First-principles data

- BaLaZn4 (space group P6/mmm, No. 191): r2SCAN interband imaginary permittivity ε″ at 3 eV 7.7, interband imaginary permittivity ε″ at 5 eV 5.3
- InMg (space group Cm, No. 8): r2SCAN interband imaginary permittivity ε″ at 0.5 eV 169, interband imaginary permittivity ε″ at 0.75 eV 110, interband imaginary permittivity ε″ at 1 eV 69, interband imaginary permittivity ε″ at 1.25 eV 55, interband imaginary permittivity ε″ at 1.5 eV 37, interband imaginary permittivity ε″ at 2 eV 15
- Mn5Nb6Ru (space group Immm, No. 71): r2SCAN interband imaginary permittivity ε″ at 0.5 eV 13, interband imaginary permittivity ε″ at 0.75 eV 15, interband imaginary permittivity ε″ at 1 eV 23, interband imaginary permittivity ε″ at 1.25 eV 26, interband imaginary permittivity ε″ at 1.5 eV 33, interband imaginary permittivity ε″ at 2 eV 47
- BiCaPd (space group F-43m, No. 216): r2SCAN+rVV10 interband imaginary permittivity ε″ at 3 eV 12, interband imaginary permittivity ε″ at 5 eV 8.9
- Ag8Ga2Zn (space group C2/m, No. 12): r2SCAN interband imaginary permittivity ε″ at 3 eV 6.4, interband imaginary permittivity ε″ at 5 eV 3.5
- InPd2Ta (space group P4/mmm, No. 123): r2SCAN interband imaginary permittivity ε″ at 0.5 eV 62, interband imaginary permittivity ε″ at 0.75 eV 41, interband imaginary permittivity ε″ at 1 eV 19, interband imaginary permittivity ε″ at 1.25 eV 15, interband imaginary permittivity ε″ at 1.5 eV 14, interband imaginary permittivity ε″ at 2 eV 13
- InMg2Pt3 (space group P-3m1, No. 164): r2SCAN interband imaginary permittivity ε″ at 3 eV 8.5, interband imaginary permittivity ε″ at 5 eV 5.8
- AsLa4Se3 (space group I4/mmm, No. 139): r2SCAN+rVV10 interband imaginary permittivity ε″ at 0.5 eV 4.9, interband imaginary permittivity ε″ at 0.75 eV 1.4, interband imaginary permittivity ε″ at 1 eV 1.1, interband imaginary permittivity ε″ at 1.25 eV 0.92, interband imaginary permittivity ε″ at 1.5 eV 1.1, interband imaginary permittivity ε″ at 2 eV 1.8
- C3Hf2Ta (space group Pnma, No. 62): r2SCAN interband imaginary permittivity ε″ at 0.5 eV 44, interband imaginary permittivity ε″ at 0.75 eV 15, interband imaginary permittivity ε″ at 1 eV 8.6, interband imaginary permittivity ε″ at 1.25 eV 6.2, interband imaginary permittivity ε″ at 1.5 eV 5.3, interband imaginary permittivity ε″ at 2 eV 5.5
- Ag5Ba2Ga4 (space group C2/m, No. 12): r2SCAN interband imaginary permittivity ε″ at 3 eV 8.2, interband imaginary permittivity ε″ at 5 eV 4.6
- Ba2GeIn2 (space group C2/m, No. 12): r2SCAN interband imaginary permittivity ε″ at 3 eV 11, interband imaginary permittivity ε″ at 5 eV 5.3
- La3N2Br (space group P63/mmc): r2SCAN interband imaginary permittivity ε″ at 3 eV 2.0, interband imaginary permittivity ε″ at 5 eV 6.4
- Li2Si (space group R-3m, No. 166): r2SCAN interband imaginary permittivity ε″ at 0.5 eV 0.04, interband imaginary permittivity ε″ at 0.75 eV 9.2, interband imaginary permittivity ε″ at 1 eV 8.6, interband imaginary permittivity ε″ at 1.25 eV 6.2, interband imaginary permittivity ε″ at 1.5 eV 7.3, interband imaginary permittivity ε″ at 2 eV 2.4
- Al4Pd5Pt4 (space group I4/m, No. 87): r2SCAN interband imaginary permittivity ε″ at 0.5 eV 83, interband imaginary permittivity ε″ at 0.75 eV 37, interband imaginary permittivity ε″ at 1 eV 34, interband imaginary permittivity ε″ at 1.25 eV 28, interband imaginary permittivity ε″ at 1.5 eV 23, interband imaginary permittivity ε″ at 2 eV 18
- Ag3Br2S2 (space group C2/m, No. 12): r2SCAN interband imaginary permittivity ε″ at 0.5 eV 11, interband imaginary permittivity ε″ at 0.75 eV 6.5, interband imaginary permittivity ε″ at 1 eV 4.0, interband imaginary permittivity ε″ at 1.25 eV 4.8, interband imaginary permittivity ε″ at 1.5 eV 5.6, interband imaginary permittivity ε″ at 2 eV 1.2
- Au4InSc (space group C2/m, No. 12): r2SCAN interband imaginary permittivity ε″ at 3 eV 13, interband imaginary permittivity ε″ at 5 eV 7.0